Within DFT-r2SCAN, trigonal Zn2YbP2 (space group P-3m1, trigonal) is found to have a phonon entropy at 50 K of 18.5 J/(mol K), a phonon entropy at 100 K of 57.0 J/(mol K), a phonon entropy at 200 K of 121.0 J/(mol K), a phonon entropy at 298 K of 165.5 J/(mol K), a phonon entropy at 600 K of 249.0 J/(mol K) and a phonon entropy at 1000 K of 312.0 J/(mol K).